Calculated properties

crystalline Mo3Zn on amorphous Al2O3 was studied in r2SCAN with HSE06 band edges (remark: a learned potential made the glass; doubtful), where its hole barrier equals 4.182 eV.
Within r2SCAN with hybrid band edges, 4H-SiC with an Al$_{0.6}$Zr$_{0.4}$O$_{1.7}$ overlayer (remark: a learned potential made the glass) is found to have a hole barrier of 2.34 eV.
Within r2SCAN with HSE06 band edges, crystalline V on HfO$_{2}$ (remark: a learned potential made the glass; doubtful) is found to have a hole barrier of 4.306 eV.
Within r2SCAN with HSE06 band edges, BiTi on amorphous ZrO2 (remark: a learned potential made the glass; doubtful) is found to have a hole barrier of 4.00 eV.